First-principles data

Ca2PuHfN4 (P2/m) / HSE06 / calculated electronic band gap 1.10 eV
BaSc2Bi2O (P4/mmm) / r2SCAN+rVV10 / orbital-resolved DOS at E$_{F}$ for Ba 5d (eV⁻¹ per Ba atom) 0.068 / orbital-resolved DOS at E$_{F}$ for Sc 3d (eV⁻¹ per Sc atom) 0.21 / orbital-resolved DOS at E$_{F}$ for Bi 6s (eV⁻¹ per Bi atom) 0.003 / orbital-resolved DOS at E$_{F}$ for Bi 6p (eV⁻¹ per Bi atom) 0.17 / orbital-resolved DOS at E$_{F}$ for O 2p (eV⁻¹ per O atom) 0.024
BaAs$_{2}$ (P2$_{1}$/m, no. 11) / MACE-MPA-0 (machine-learned potential) (remark: doubtful: it relaxed to a cell whose proportions differ from the given one's by over 8%) / formation enthalpy -0.76 eV per atom
Sr3Ga2N4 (Pnna) / r²SCAN / B$_{0}$ 89 GPa
TiW (P2$_{1}$/m, no. 11) / r²SCAN / shortest Ti–W bond length 2.66 Å / shortest W–W distance 2.71 Å
Ca4Al6O12Te (I-43m) / r²SCAN (remark: signs depend on the cell's orientation) / clamped-ion electro-optic coefficient r$_{41}$ 0.38 pm/V
tau-Mo$_{2}$Co$_{21}$B$_{6}$ / PBEsol+DMFT at 600 K with a fixed double counting / magnetic-ion contribution to the states at the poorer edge of the DMFT gap (0 if there is no gap or a wide band sets it) 0.00 % / mean long-time local moment on cobalt in dynamical mean-field theory 0.44 μB
Cs$_{2}$SnGeBr$_{6}$ (Fm$\bar{3}$m, no. 225) / r2SCAN+rVV10 / electron band mass 0.24 m₀
Y3S4 (Pm-3m), (100) surface / r²SCAN / surface energy γ 0.63 J/m^2
PdPt$_{3}$Si$_{4}$ (Cc, no. 9) / r²SCAN / formation enthalpy -0.65 eV per atom
ScPd$_{4}$Pt (Cmmm, no. 65) / r²SCAN / formation enthalpy -0.66 eV per atom
high-pressure Ama2 LiBH$_{4}$ / r²SCAN / formation energy relative to the convex hull 20 meV/atom / cohesive energy (E$_{coh}$) 3.20 eV per atom / density 0.72 g/cc [experimental value: LiBH4 (Pnma): density 0.68 g/cm³]
half-Heusler YPtSb, N dopant on a Sb site (NSb) / r2SCAN with HSE06 band edges / number of unpaired electrons (q = 0) 0.00 / number of unpaired electrons (q = -1) 1
Y$_{2}$IrSn$_{4}$ (Amm2, no. 38) / r²SCAN / volume-normalized absorption cross section of a small nanosphere in water (400–700 nm) 13 μm²/μm³ / volume-normalized absorption cross section of a small nanosphere in water (700–1350 nm) 6.3 μm²/μm³
KAmSiS4 (P21) / r2SCAN+rVV10 / average Bader volume per K atom 21.5 Å³ / average Bader volume per Am atom 20.0 Å³ / average Bader volume per Si atom 5.4 Å³ / average Bader volume per S atom 31.8 Å³
Sc$_{2}$MoFe$_{3}$ (P6$_{3}$/mmc, no. 194) / r²SCAN / largest local spin moment inside an integration sphere 2.37 μB